{"formula": "HfNbMoIr", "sg": "F-43m, no. 216", "xc": "DFT (r2SCAN)", "unit cell volume [Å³]": 269.6, "number of atoms in the cell": 16, "volume per atom [Å³]": 16.85}
{"formula": "Hf2TaC2", "sg": "R-3m, no. 166", "xc": "PET-OMAD-S (machine-learned potential)", "unit cell volume (hexagonal axes, Z = 3) [Å³]": 208.0, "volume per atom [Å³]": 13.87}
{"formula": "Na4H3(OH)", "sg": "R3m, no. 160", "xc": "rev-vdW-DF2", "unit cell volume (hexagonal axes, Z = 3) [Å³]": 346.9, "volume per atom [Å³]": 12.85}
{"formula": "Nb5Pb", "sg": "Cmmm, no. 65", "xc": "optB88-vdW", "unit cell volume (Z = 2) [Å³]": 232.8, "volume per atom [Å³]": 19.40}